Calculated properties

With DD-RSH-CAM, we obtain for a substitutional F impurity at the O site (F_{O}) in anti-K2NiF4-type Ca4Bi2O a transition level above valence band (+1/0) of 1.55 eV and a transition level below conduction band (+1/0) of 0.00 eV.
Calculations on Fm-3m SrTe(100) on I41/amd TiO2(112) with r²SCAN+rVV10 with HSE06 band edges yield a valence offset (film less substrate) of 3.07 eV and a conduction offset (film less substrate) of 1.68 eV.
With r²SCAN+rVV10 with HSE06 band edges, we obtain for a substitutional F impurity at the Se site (F_{Se}) in Cd4 S1 Se2 Te1 [I-42m, #121] (growth conditions most conducive to defect formation) (remark: further charges may be stable) a formation energy with Fermi level at valence band top (charge +1) of 0.00 eV and a formation energy with Fermi level at valence band top (charge -1) of 2.98 eV.
With r²SCAN+rVV10, we obtain for the (100) facet of AgMgInSe3 (silver magnesium indium selenide) [C2221, #20] a surface energy of 0.56 J/m2.
Calculations on intermetallic Pt3Cu5 [C2/m, #12] with r2SCAN yield an electrons per atom (filled shells, Pt 5d) of 9.2, a band centre from the Fermi level (filled shells, Pt 5d) of -3.11 eV, an electrons per atom (filled shells, Cu 3d) of 9.7 and a band centre from the Fermi level (filled shells, Cu 3d) of -2.45 eV.
With r2SCAN, we obtain for the defect chalcopyrite zinc thiogallate (110) surface (outermost layer a half layer of GaS2, subsurface ZnGaS2, from the bulk band edges) a surface ionization energy of 7.19 eV.
With r²SCAN shifted to the HSE06 gap, we obtain for Sr2Eu(PO4)2 [R-3m] an onset of direct absorption at 1 per μm of 4.14 eV, a calculated onset above band gap of 0.74 eV, an onset of direct absorption at 10 per μm of 9.23 eV, a direct absorption at 589 nm of 0.00 per μm and an efficiency of an ideal solar cell 0.5 μm thick by direct absorption of 0.3 %.
With r2SCAN, we obtain for intermetallic Nb8Rh [I4/mmm, #139] a shear modulus of 55.1 GPa, a Young's modulus of 151 GPa, a Poisson ratio of 0.37, a density of 8.95 g/cm³, a hydrostatic bulk modulus of 192 GPa and a universal anisotropy index of 0.36.
Calculations on the (11-1) surface of Ba5CrN5 [C2/m] (ending in N over 2 Ba) with r²SCAN+rVV10 yield a surface energy of 0.67 J/m2.
With r2SCAN, we obtain for the (001) facet of HfAl2Ge (hafnium aluminum germanide) [I4/mmm, #139] (outermost layer HfGe, subsurface 2 Al and, on the other side, outermost layer 2 Al, subsurface HfGe) a mean surface energy of 1.28 J/m² and a mean tensile surface stress averaged over directions of 2.6 N/m.
Calculations on Ge2 O8 Sc1 Ta1 [I-4m2, #119] with r2SCAN yield a lowest optical phonon at the zone centre (negative if imaginary) of 110.1 cm⁻¹, a mean lattice thermal conductivity at 300 K of 9.056 W/(m K), a lattice thermal conductivity across the c axis at 300 K of 8.602 W/(m K), a lattice thermal conductivity along the c axis at 300 K of 9.962 W/(m K) and a mean lattice thermal conductivity at 300 K with a single isotope of each element of 9.103 W/(m K).
With PBE0, we obtain for the Al–vacancy complex (Al_{Sc}–V_{Sc}) in cubic scandium oxide (remark: the host may rearrange around Al_Sc–v_Sc(+1); the host may rearrange around v_Sc(+1)) a binding energy (positive if they attract) (Al_Sc(0) + v_Sc(+1) → Al_Sc–v_Sc(+1)) of 0.58 eV.